With r2SCAN, we obtain for amorphous B15Fe74W11 (remark: a learned potential made the glass) a harmonic specific heat at 100 K of 0.189 kJ/(kg K), a harmonic specific heat at 150 K of 0.262 kJ/(kg K), a harmonic specific heat at 200 K of 0.303 kJ/(kg K), a harmonic specific heat at 250 K of 0.328 kJ/(kg K), a harmonic specific heat at 300 K of 0.345 kJ/(kg K) and a harmonic specific heat at 400 K of 0.363 kJ/(kg K). Calculations on chromium diarsenide [#58] (spins up-up-down-down) with LDA yield a net magnetization of 0.0 μB/atom.